{"compound": "orthorhombic SiS₂", "method": "rVV10", "volume of the unit cell [Å³]": 292.2, "number of atoms in the cell": 12, "volume per atom [Å³]": 24.35}
{"compound": "SnAsN", "space_group": "P21/c", "method": "r2SCAN+rVV10", "volume of the unit cell [Å³]": 301.2, "number of atoms in the cell": 12, "volume per atom [Å³]": 25.10}
{"compound": "Mo₁₇PtS₃₆", "space_group": "Amm2", "method": "HSE06+D3", "volume of the unit cell (Z = 2) [Å³]": 1806}
{"compound": "NiPtIr12", "space_group": "P-1", "method": "GFN1-xTB (tight binding)", "volume of the unit cell (Z = 1) [Å³]": 215.1}
{"compound": "VNiF₇", "space_group": "P1̄", "method": "r2SCAN+U", "volume of the unit cell [Å³]": 217.6, "number of atoms in the cell": 18}
{"compound": "CaAsO₃", "space_group": "Cmcm", "method": "r2SCAN", "volume of the unit cell [Å³]": 265.2, "number of atoms in the cell": 20}
{"compound": "Ca₄AsPF₂", "space_group": "Pmm2", "method": "r2SCAN+D4", "volume of the unit cell (8 atoms) [Å³]": 172.6}
{"compound": "AuBe5-type Pt₅U", "method": "rVV10", "remark": "doubtful", "volume of the unit cell [Å³]": 432.5, "number of atoms in the cell": 24}